We ran r2SCAN+U on Na₆TiCl₈ (space group R3̄m, No. 166) and found that its electron DOS effective mass is 4.8 m_0, its effective DOS Nc (T = 300 K) is 2.7e+20 cm^-3, its energy offset of the next same-spin conduction band is 0.61 eV, its energy of the opposite-spin conduction band minimum above the CBM is 0.68 eV, its hole eff. mass is 23 m_0 and its density-of-states mass md* for holes is 11 m_0. We ran r2SCAN+rVV10 on C8H8F6N2O4S2 (space group Cc) and found that its electron DOS effective mass is 9.4 m_0, its effective DOS Nc (T = 300 K) is 7.2e+20 cm^-3, its CB1–CB2 separation is 0.19 eV, its hole eff. mass is 25 m_0, its density-of-states mass md* for holes is 15 m_0 and its hole effective density of states (Nv) at 300 K is 1.5e+21 cm^-3. We ran r2SCAN+U on GeVMoO₆ (space group Pc, No. 7) and found that its electron DOS effective mass is 4.1 m_0, its effective DOS Nc (T = 300 K) is 2.1e+20 cm^-3, its energy offset of the next same-spin conduction band is 0.39 eV, its hole eff. mass is 5.9 m_0, its density-of-states mass md* for holes is 6.3 m_0 and its hole effective density of states (Nv) at 300 K is 4e+20 cm^-3. When FrBa₂Ni₂F₉ (space group R3m, No. 160) is calculated with r2SCAN+U, the electron DOS effective mass is 12 m_0, the effective DOS Nc (T = 300 K) is 1e+21 cm^-3, the energy offset of the next same-spin conduction band is 0.04 eV, the energy of the opposite-spin conduction band minimum above the CBM is 0.06 eV, the hole eff. mass is 5.2 m_0 and the density-of-states mass md* for holes is 4.9 m_0. When C₁₀H₈O₆Pb (space group C2/c, No. 15) is calculated with r2SCAN+rVV10, the electron DOS effective mass is 5.1 m_0, the effective DOS Nc (T = 300 K) is 2.9e+20 cm^-3, the CB1–CB2 separation is 0.01 eV, the hole eff. mass is 7.8 m_0, the density-of-states mass md* for holes is 11 m_0 and the hole effective density of states (Nv) at 300 K is 9.6e+20 cm^-3. When PbBi₂NiO₆ (space group R3, No. 146) is calculated with r2SCAN+U, the electron DOS effective mass is 4.4 m_0, the effective DOS Nc (T = 300 K) is 2.3e+20 cm^-3, the energy offset of the next same-spin conduction band is 0.17 eV, the hole eff. mass is 5.7 m_0, the density-of-states mass md* for holes is 9.7 m_0 and the hole effective density of states (Nv) at 300 K is 7.6e+20 cm^-3. When K₃Tl₂AgCl₆ (space group C2/m, No. 12) is calculated with r2SCAN+rVV10, the electron DOS effective mass is 0.74 m_0, the effective DOS Nc (T = 300 K) is 1.6e+19 cm^-3, the CB1–CB2 separation is 0.86 eV, the hole eff. mass is 25 m_0, the density-of-states mass md* for holes is 16 m_0 and the hole effective density of states (Nv) at 300 K is 1.5e+21 cm^-3. We ran r2SCAN+rVV10 on C16H9N3O2S2 (space group P21) and found that its electron DOS effective mass is 5.0 m_0, its effective DOS Nc (T = 300 K) is 2.8e+20 cm^-3, its CB1–CB2 separation is 0.10 eV, its hole eff. mass is 3.6 m_0, its density-of-states mass md* for holes is 2.9 m_0 and its hole effective density of states (Nv) at 300 K is 1.3e+20 cm^-3.